We ran PBEsol+D3(BJ) on tetragonal AsGaO2S (P4mm) and found that its unit cell volume is 70.12 Å³, its number of formula units Z is 1 and its volume per atom is 14.02 Å³.
When tetragonal Rh3Ti2Y (P4/mmm) is calculated with hybrid DFT (HSE06), the volume of the unit cell (6 atoms) is 98.01 Å³.
We ran r2SCAN+rVV10 on orthorhombic SnBaO2 (Pmmn) and found that its volume of the conventional unit cell (Z = 2) is 189.8 Å³.
When tetragonal AgRuZrSc (P4mm) is calculated with DFT (r2SCAN), the unit cell volume (Z = 1) is 74.26 Å³.
We ran hybrid DFT (HSE06) on ZnBeTe2 (Pna21) and found that its unit cell volume (16 atoms) is 407.0 Å³.
We ran BLYP on cubic Au2Si (Fm-3m) and found that its volume of the conventional unit cell (12 atoms) is 241.4 Å³ and its volume per atom is 20.11 Å³.
We ran DFT-LDA on tetragonal Zr2Mn2CSi2 (I4/mmm) and found that its volume of the conventional unit cell is 186.1 Å³ and its number of formula units Z is 2.
When monoclinic Sn4(CO3)Cl6·H2O (P21/m) is calculated with r2SCAN+rVV10, the volume of the unit cell is 646.7 Å³, the number of atoms in the cell is 34 and the volume per atom is 19.02 Å³.
We ran DFT (PBEsol) on tetragonal WMoTiO9 (P4mm) and found that its cell volume V (Z = 1) is 167.4 Å³ and its volume per atom is 13.95 Å³.
When monoclinic In4BaNa15O9F11 (Cm) is calculated with DFT (r2SCAN), the conventional cell volume is 1018 Å³, the number of formula units Z is 2 and the volume per atom is 12.73 Å³.
We ran DFT (r2SCAN) on rhombohedral ZnFe6 (R-3m) and found that its volume of the unit cell (hexagonal axes) is 258.5 Å³ and its number of atoms in the cell is 21.
When trigonal Al2Pt2LaCd (P-3m1) is calculated with SevenNet-l3i5 (machine-learned potential), the unit cell volume (Z = 1) is 120.8 Å³ and the volume per atom is 20.14 Å³.
When orthorhombic Al3PAsSb (Imm2) is calculated with DFT (PBEsol), the unit cell volume is 287.0 Å³ and the number of atoms in the cell is 12.
When orthorhombic PtPdMg2Sr2Si4 (C222) is calculated with DFT-LDA, the unit cell volume is 375.3 Å³, the number of atoms in the cell is 20 and the volume per atom is 18.77 Å³.
We ran PET-MAD-S 1.6 (machine-learned potential) on triclinic BiLi2SbF12 (P-1) and found that its unit-cell volume (16 atoms) is 207.0 Å³ and its volume per atom is 12.94 Å³.
We ran hybrid DFT (HSE06) on trigonal BiNiBaO6 (P312) and found that its cell volume V (9 atoms) is 136.5 Å³.